{"formula": "Sr2FeAlO6", "sg": "Fm-3m", "xc": "r2SCAN+U", "energy gain ΔE of the lowest spin order identified, collinear or noncollinear, vs. the candidate's own order [meV per magnetic atom]": 0.0, "frozen-geometry noncollinear (NCL) energy gain [meV per magnetic atom]": 0.0, "E(lowest collinear) − E(noncollinear) [meV per magnetic atom]": 0.0, "E(lowest coplanar or collinear) − E(noncoplanar) [meV per magnetic atom]": 0.0, "energy of the FM state above the lowest magnetic order (collinear or noncollinear) [meV per magnetic atom]": 5, "magnetization allowing for noncollinear spins [T]": 0.00}